Computed values

compound & space group & case & method & result \\
\hline
Al$_{2}$N$_{4}$SnZn & I-4 & - & r2SCAN meta-GGA & frequency of the lowest Γ-point optical mode (negative values denote imaginary frequencies) 173.6 cm-1; relative permittivity ε$_{r}$ (electronic contribution, averaged over directions) 5.284; n$_{avg}$ (long-wavelength limit, mean over directions) 2.299; birefringence n$_{∥}$ − n$_{⊥}$ relative to the optic axis -0.016 \\
Rh4CuAl5 & P-6m2 & - & HSE06 hybrid DFT & frequency of the lowest Γ-point optical mode (negative values denote imaginary frequencies) 54.82 cm-1 \\
Ge$_{6}$PbSi & I-4 & (001)-plane biaxial strain: +3% & DFT-LDA & frequency of the lowest Γ-point optical mode (negative values denote imaginary frequencies) 65.30 cm-1 \\
ZrRh2Au & P4/mmm & on the lattice of ZrRh2Cu & rev-vdW-DF2 & frequency of the lowest Γ-point optical mode (negative values denote imaginary frequencies) 145.6 cm-1 \\
rock-salt lead monoselenide & Fm-3m & [111] axis strained uniaxially by -3.6% & GFN1-xTB (tight binding) & frequency of the lowest Γ-point optical mode (negative values denote imaginary frequencies) -69.89 cm-1 \\
Ag$_{2}$GeS$_{2}$Te$_{2}$Zn & Fmm2 & lattice parameters set to Ag$_{2}$ZnSnS$_{2}$Te$_{2}$ values & r2SCAN meta-GGA & frequency of the lowest Γ-point optical mode (negative values denote imaginary frequencies) 33.81 cm-1 \\
BaCoLa$_{2}$ & R3m & - & HSE12s & frequency of the lowest Γ-point optical mode (negative values denote imaginary frequencies) 25.72 cm-1 \\
GaRh$_{2}$Zr & I4/mmm & - & HSE06 hybrid DFT & frequency of the lowest Γ-point optical mode (negative values denote imaginary frequencies) 144.5 cm-1 \\
PdTa & P4/mmm & - & r2SCAN meta-GGA & frequency of the lowest Γ-point optical mode (negative values denote imaginary frequencies) 126.2 cm-1 \\
ordered Hg$_{0.6}$Zn$_{0.4}$Te & I-4m2 & [001] axis strained uniaxially by +1.2% & PET-OMAD-S+D3(BJ) (machine-learned potential) & frequency of the lowest Γ-point optical mode (negative values denote imaginary frequencies) 11.36 cm-1 \\
In2AlGaP2Sb2 & Cm & -0.8% biaxial strain in the (010) plane & PET-MAD-S 1.6 (machine-learned potential) & frequency of the lowest Γ-point optical mode (negative values denote imaginary frequencies) 44.14 cm-1 \\
CaMgAl4 & F-43m & - & PET-OMAD-S (machine-learned potential) & frequency of the lowest Γ-point optical mode (negative values denote imaginary frequencies) 111.4 cm-1 \\
Pd5Au & P4/mmm & - & EAM (force field) & frequency of the lowest Γ-point optical mode (negative values denote imaginary frequencies) 56.23 cm-1 \\
Al$_{2}$MgPt$_{9}$ & P-3m1 & - & DFT (PBEsol) & frequency of the lowest Γ-point optical mode (negative values denote imaginary frequencies) 43.18 cm-1 \\
ordered AgSn$_{0.5}$Ge$_{0.5}$Te$_{2}$ & Fmm2 & - & r2SCAN meta-GGA & frequency of the lowest Γ-point optical mode (negative values denote imaginary frequencies) 28.01 cm-1 \\
CsFI & I4/mmm & - & r2SCAN meta-GGA & frequency of the lowest Γ-point optical mode (negative values denote imaginary frequencies) 29.67 cm-1 \\
CuHg$_{2}$InSe$_{4}$ & I-4 & (001)-plane biaxial strain: +1% & vdW-DF-C09 & frequency of the lowest Γ-point optical mode (negative values denote imaginary frequencies) 20.01 cm-1 \\
AgF$_{6}$K & R-3m & at a pressure of 4.5 GPa & DFT (PBEsol) & frequency of the lowest Γ-point optical mode (negative values denote imaginary frequencies) -75.83 cm-1; relative permittivity ε$_{r}$ (electronic contribution, averaged over directions) 3.631; n$_{avg}$ (long-wavelength limit, mean over directions) 1.905 \\
KNaO$_{4}$Se & I-4 & - & DFT (PBEsol) & frequency of the lowest Γ-point optical mode (negative values denote imaginary frequencies) 55.61 cm-1 \\
CuTiW & I4mm & - & DFT (PBEsol) & frequency of the lowest Γ-point optical mode (negative values denote imaginary frequencies) 172.0 cm-1 \\
Ga$_{3}$K$_{3}$S$_{2}$SeTe$_{3}$ & P1 & - & r²SCAN+D3(BJ) & frequency of the lowest Γ-point optical mode (negative values denote imaginary frequencies) 64.15 cm-1 \\
MgRuCuSn & F-43m & - & DFT (PBEsol) & frequency of the lowest Γ-point optical mode (negative values denote imaginary frequencies) 118.0 cm-1; electron-phonon coupling parameter 0.468; 300 K electron mean free path 6.346 nm \\
indium aluminum gallium nitride In4AlGaN6 & Pm, monoclinic & +1% strain applied along the [100] axis & PET-OMat-S (machine-learned potential) & frequency of the lowest Γ-point optical mode (negative values denote imaginary frequencies) 80.43 cm-1 \\
NiSe$_{4}$W & P2/c & - & DFT (PBEsol) & frequency of the lowest Γ-point optical mode (negative values denote imaginary frequencies) 44.80 cm-1 \\
ordered Cs$_{2}$Si$_{0.5}$Ge$_{0.5}$S$_{3}$ & Cm & - & r2SCAN meta-GGA & frequency of the lowest Γ-point optical mode (negative values denote imaginary frequencies) 28.19 cm-1 \\
Nb5WC3N3 & P3m1 & - & PET-OMAD-S (machine-learned potential) & frequency of the lowest Γ-point optical mode (negative values denote imaginary frequencies) 75.12 cm-1 \\
CsCl-type cobalt monosilicide & Pm-3m & sheared by +2.25% between the [001] and [110] axes & HSE06 hybrid DFT & frequency of the lowest Γ-point optical mode (negative values denote imaginary frequencies) 251.9 cm-1 \\
ordered Hf$_{0.5}$Ti$_{1.5}$NbN$_{3}$ & P312 & - & DFT (PBEsol) & frequency of the lowest Γ-point optical mode (negative values denote imaginary frequencies) 152.8 cm-1; ρ$_{ab}$ (phonon-limited, 300 K) 28.34 μΩ-cm; phonon resistivity ρ$_{ph}$ parallel to c at T = 300 K 32.51 μΩ-cm; electron-phonon coupling parameter 0.467; 300 K electron mean free path 3.968 nm \\
GaAl5P5As & Cm & - & PET-OMat-S (machine-learned potential) & frequency of the lowest Γ-point optical mode (negative values denote imaginary frequencies) 80.35 cm-1 \\
YRu2AsP & I4mm & - & DFT (PBEsol) & frequency of the lowest Γ-point optical mode (negative values denote imaginary frequencies) 99.57 cm-1 \\
Hf$_{2}$Pt$_{9}$Ti & P-3m1 & (0001)-plane biaxial strain: -1.5% & r2SCAN meta-GGA & frequency of the lowest Γ-point optical mode (negative values denote imaginary frequencies) 69.13 cm-1 \\
ordered In$_{0.75}$Al$_{0.25}$As & R3m & [11-20] axis strained uniaxially by +2.4% & SOGGA & frequency of the lowest Γ-point optical mode (negative values denote imaginary frequencies) 34.46 cm-1 \\